Calculated properties

DFT (PBEsol) gives CsSiS3 (P-1, No. 2) (-0.75% uniaxial deformation along [100]) a lowest optical phonon at the zone centre (negative if imaginary) of 51.40 cm⁻¹, a mean electronic relative permittivity of 4.776 and a long-wavelength refractive index (mean over directions) of 2.185.
DFT (r2SCAN) predicts that BiMg2O4 (Fd-3m, No. 227) has a largest atomic moment of 0.17 μB, a magnetisation of 0.00 T, a size of the spin polarisation at Fermi level of 0.00 % and a lead of parallel spins over the best other order of -7 meV per magnetic atom.
DFT (r2SCAN) gives amorphous Co78Nb15B7 (remark: a learned potential made the glass) a harmonic heat capacity (100 K) of 0.221 J/(g K), a harmonic heat capacity (150 K) of 0.296 J/(g K), a harmonic heat capacity (200 K) of 0.336 J/(g K), a harmonic heat capacity (250 K) of 0.359 J/(g K), a harmonic heat capacity (300 K) of 0.373 J/(g K) and a harmonic heat capacity (400 K) of 0.388 J/(g K).
r2SCAN+rVV10+SOC gives a two-dimensional structure of La2PbI2 (R-3m, No. 166) (thickness of 2 layers) a cleavage energy of 0.2 J/m².
DFT (r2SCAN) gives BaW2TeO9 (P21, No. 4) a hole mass (along b) of 3.4 m_e, a hole mass (along a) of 5.3 m_e and a hole mass (along c) of 17 m_e.
DFT (r2SCAN) predicts that Mg2ZnTeO6 (R3) has an electron mass (in the ab plane) of 0.41 m_e and an electron mass (along c) of 0.37 m_e.
r2SCAN+rVV10 predicts that CeAl2Ge2 (P-3m1) has a volume of 22 Å³ per atom.
perturbation theory (r2SCAN+U) predicts that CsCu3O2 (P-3m1) (temperature: 300, bands: hse06, carriers: holes, doping: 19) has an electronic permittivity, as AMSET was given it of 4.0.
DFT (r2SCAN) gives RuCuGa2 (Cmme) a mean Bader charge (Ru) of -0.62 e, a mean Bader charge (Cu) of -0.09 e and a mean Bader charge (Ga) of 0.35 e.
r2SCAN+U shifted to the HSE06 gap gives K2CdFeO4 (I-4, No. 82) a calculated onset above band gap of 0.05 eV, an onset of direct absorption at 10 per μm of 2.79 eV, a direct absorption at 589 nm of 0.00 per μm and an efficiency of an ideal solar cell 0.5 μm thick by direct absorption of 9.5 %.
DFT (r2SCAN) gives V12Si3As (Pmmm) a shear modulus of 83.9 GPa, a Young's modulus of 222 GPa, a Poisson ratio of 0.32, a density of 6.22 g/cm³ and a hydrostatic bulk modulus of 208 GPa.
r2SCAN+rVV10 with HSE06 band edges gives F_O in cesium peroxide (Immm, No. 71) (remark: further charges may be stable) a unpaired electrons (charge 0) of 1 and a unpaired electrons (charge -1) of 0.00.